compound; space group; functional; result
Pb₂HgO₂Cl₂; #12; r²SCAN+rVV10; "electron effective mass m* (in-plane) 0.45 mₑ; conduction-band density-of-states effective mass 0.61 mₑ; electron effective density of states (Nc) at room temperature 1.2e+19 cm⁻³; ΔE to next CB 0.70 eV; effective hole mass 1.1 mₑ; m_h* (∥ layers) 1.1 mₑ"
Cu₂O(SeO₃)₂; #32; r²SCAN+rVV10; "electron effective mass m* (in-plane) 1.1 mₑ; conduction-band density-of-states effective mass 2.0 mₑ; electron effective density of states (Nc) at room temperature 7.3e+19 cm⁻³; ΔE to next CB 0.23 eV; effective hole mass 9.7 mₑ; m_h* (∥ layers) 8.7 mₑ"
CuMg5Cl12; C2/m; r²SCAN+rVV10; "electron effective mass m* (in-plane) 15 mₑ; conduction-band density-of-states effective mass 14 mₑ; electron effective density of states (Nc) at room temperature 1.3e+21 cm⁻³; ΔE to next CB (same spin) 4.50 eV; separation between E_c↑ and E_c↓ 4.53 eV; effective hole mass 25 mₑ"
platinum(II) nitrate; #14; r²SCAN+rVV10; "electron effective mass m* (in-plane) 2.7 mₑ; conduction-band density-of-states effective mass 2.2 mₑ; electron effective density of states (Nc) at room temperature 8.3e+19 cm⁻³; ΔE to next CB 0.07 eV; effective hole mass 4.2 mₑ; m_h* (∥ layers) 3.2 mₑ"
InGeS₃; #12; r²SCAN+rVV10; "electron effective mass m* (in-plane) 0.27 mₑ; conduction-band density-of-states effective mass 0.67 mₑ; electron effective density of states (Nc) at room temperature 1.4e+19 cm⁻³; ΔE to next CB 0.36 eV; effective hole mass 1.2 mₑ; m_h* (∥ layers) 0.94 mₑ"
C₈H₁₃CdCl₂N₅O₄; #2; r²SCAN+rVV10; "electron effective mass m* (in-plane) 9.4 mₑ; conduction-band density-of-states effective mass 8.2 mₑ; electron effective density of states (Nc) at room temperature 5.9e+20 cm⁻³; ΔE to next CB 0.04 eV; effective hole mass 29 mₑ; m_h* (∥ layers) 25 mₑ"
PuO2(OH)2; C2/m; r²SCAN+rVV10; "electron effective mass m* (in-plane) 36 mₑ; conduction-band density-of-states effective mass 30 mₑ; electron effective density of states (Nc) at room temperature 4.1e+21 cm⁻³; ΔE to next CB (same spin) 0.37 eV; effective hole mass 3.8 mₑ; m_h* (∥ layers) 2.6 mₑ"
IrBr3; C2/m; r²SCAN+rVV10; "electron effective mass m* (in-plane) 1.9 mₑ; conduction-band density-of-states effective mass 2.4 mₑ; electron effective density of states (Nc) at room temperature 9.2e+19 cm⁻³; ΔE to next CB 0.07 eV; effective hole mass 1.6 mₑ; m_h* (∥ layers) 1.3 mₑ"
InCl; Cmcm; r²SCAN+rVV10; "electron effective mass m* (in-plane) 0.37 mₑ; conduction-band density-of-states effective mass 0.64 mₑ; electron effective density of states (Nc) at room temperature 1.3e+19 cm⁻³; ΔE to next CB 1.11 eV; effective hole mass 0.36 mₑ; m_h* (∥ layers) 0.26 mₑ"
LiCl·2H₂O; #14; r²SCAN+rVV10; "electron effective mass m* (in-plane) 0.51 mₑ; conduction-band density-of-states effective mass 0.51 mₑ; electron effective density of states (Nc) at room temperature 9e+18 cm⁻³; ΔE to next CB 1.65 eV; effective hole mass 5.7 mₑ; m_h* (∥ layers) 4.3 mₑ"
AuIrF₆; #2; DFT (r2SCAN); "electron effective mass m* (in-plane) 3.1 mₑ; conduction-band density-of-states effective mass 5.6 mₑ; electron effective density of states (Nc) at room temperature 3.3e+20 cm⁻³; ΔE to next CB (same spin) 0.02 eV; separation between E_c↑ and E_c↓ 1.87 eV; effective hole mass 3.0 mₑ"
aluminum monoselenide; #12; r²SCAN+rVV10; "electron effective mass m* (in-plane) 0.42 mₑ; conduction-band density-of-states effective mass 0.78 mₑ; electron effective density of states (Nc) at room temperature 1.7e+19 cm⁻³; ΔE to next CB 1.02 eV; effective hole mass 0.48 mₑ; m_h* (∥ layers) 0.38 mₑ"
Mg5FeCl12; C2/m; r²SCAN+U+rVV10; "electron effective mass m* (in-plane) 7.5 mₑ; conduction-band density-of-states effective mass 5.1 mₑ; electron effective density of states (Nc) at room temperature 2.9e+20 cm⁻³; ΔE to next CB (same spin) 0.20 eV; separation between E_c↑ and E_c↓ 1.95 eV; effective hole mass 11 mₑ"
In4SeS3; Pmn21; r²SCAN+rVV10; "electron effective mass m* (in-plane) 0.46 mₑ; conduction-band density-of-states effective mass 0.50 mₑ; electron effective density of states (Nc) at room temperature 8.9e+18 cm⁻³; ΔE to next CB 0.59 eV; effective hole mass 1.1 mₑ; m_h* (∥ layers) 1.1 mₑ"
CdSb₂F₁₂; #2; r²SCAN+rVV10; "electron effective mass m* (in-plane) 0.63 mₑ; conduction-band density-of-states effective mass 0.66 mₑ; electron effective density of states (Nc) at room temperature 1.3e+19 cm⁻³; ΔE to next CB 1.52 eV; effective hole mass 15 mₑ; m_h* (∥ layers) 16 mₑ"
ScGaI4; C2/m; r²SCAN+rVV10; "electron effective mass m* (in-plane) 0.97 mₑ; conduction-band density-of-states effective mass 5.5 mₑ; electron effective density of states (Nc) at room temperature 3.2e+20 cm⁻³; ΔE to next CB 0.68 eV; effective hole mass 0.45 mₑ; m_h* (∥ layers) 0.35 mₑ"